Calculated properties

| Crystal | Space group | Method | Average volume per atom [Å3/atom] |
|---|---|---|---|
| RaB2H6 | R3m, rhombohedral | DFT-r2SCAN | 12.0 |
| Au2Pd5Mn | Pbam, orthorhombic | DFT-r2SCAN | 15.5 |